r2SCAN + SOC gives chalcopyrite CdGeP2 (I-42d) a undoped conductivity over relaxation time (900 K) of 0.0019 ×10¹⁸ per Ω m s.
r2SCAN + SOC gives orthorhombic ordered ZnSn₀.₅Ge₀.₅N₂ (#31) (remark: The undoped crystal's own electrons and holes change the coefficient by 10 μV/K or more up to 10¹⁸ per cm³ at 900 K, and the second set's often at heavier doping and lower temperature too. Those values hang on the gap, and on giving electrons and holes the same relaxation time. r2SCAN usually makes a gap too narrow. HSE06 gives these bands a gap of 1.94 eV) a undoped conductivity over relaxation time (600 K) of 0.00022 ×10¹⁸ per Ω m s and a undoped conductivity over relaxation time (900 K) of 0.012 ×10¹⁸ per Ω m s.
r2SCAN + SOC gives hexagonal YbCuBi (#186) (remark: The undoped crystal's own electrons and holes change the coefficient by 10 μV/K or more up to 10²¹ per cm³ at 300 K, up to 10²¹ at 600 K and up to 10²¹ at 900 K, and the second set's often at heavier doping and lower temperature too. Those values, of which some even have their sign reversed, hang on the overlap, and on giving electrons and holes the same relaxation time. r2SCAN can close a real gap. HSE06 gives these bands no gap) a undoped conductivity over relaxation time (a, 300 K) of 69 ×10¹⁸ per Ω m s, a undoped conductivity over relaxation time (a, 600 K) of 110 ×10¹⁸ per Ω m s, a undoped conductivity over relaxation time (a, 900 K) of 150 ×10¹⁸ per Ω m s, a undoped conductivity over relaxation time (c, 300 K) of 25 ×10¹⁸ per Ω m s, a undoped conductivity over relaxation time (c, 600 K) of 37 ×10¹⁸ per Ω m s and a undoped conductivity over relaxation time (c, 900 K) of 52 ×10¹⁸ per Ω m s.
r2SCAN + SOC gives orthorhombic Cu₂ZnSnSe₂S₂ (#42) (remark: The undoped crystal's own electrons and holes change the coefficient by 10 μV/K or more up to 10¹⁸ per cm³ at 300 K, up to 10¹⁹ at 600 K and up to 10²⁰ at 900 K, and the second set's often at heavier doping and lower temperature too. Those values, of which some even have their sign reversed, hang on the gap, and on giving electrons and holes the same relaxation time. r2SCAN usually makes a gap too narrow. HSE06 gives these bands a gap of 0.82 eV) a undoped conductivity over relaxation time (300 K) of 0.075 ×10¹⁸ per Ω m s, a undoped conductivity over relaxation time (600 K) of 0.71 ×10¹⁸ per Ω m s and a undoped conductivity over relaxation time (900 K) of 2.0 ×10¹⁸ per Ω m s.
r2SCAN + SOC gives β-lanthanum disulfide (remark: The undoped crystal's own electrons and holes change the coefficient by 10 μV/K or more up to 10¹⁸ per cm³ at 900 K, and the second set's often at heavier doping and lower temperature too. Those values hang on the gap, and on giving electrons and holes the same relaxation time. r2SCAN usually makes a gap too narrow. HSE06 gives these bands a gap of 1.30 eV) a undoped conductivity over relaxation time (a, 600 K) of 0.0014 ×10¹⁸ per Ω m s, a undoped conductivity over relaxation time (a, 900 K) of 0.045 ×10¹⁸ per Ω m s, a undoped conductivity over relaxation time (b, 600 K) of 0.00046 ×10¹⁸ per Ω m s, a undoped conductivity over relaxation time (c, 600 K) of 0.0011 ×10¹⁸ per Ω m s and a undoped conductivity over relaxation time (c, 900 K) of 0.036 ×10¹⁸ per Ω m s.
HSE06 + SOC gives monoclinic Cu₂HgSiTe₃S (#8) a undoped conductivity over relaxation time (600 K) of 0.0029 ×10¹⁸ per Ω m s and a undoped conductivity over relaxation time (900 K) of 0.056 ×10¹⁸ per Ω m s.